DFT (PBEsol) gives NbMo3N4 [P-6m2] a volume of the unit cell of 80.17 Å³, a number of formula units Z of 1 and a volume per atom of 10.02 Å³. hybrid DFT (HSE06) predicts that tetragonal Sc2NiIn8 [P4/mmm, no. 123] has a cell volume V (11 atoms) of 239.5 Å³.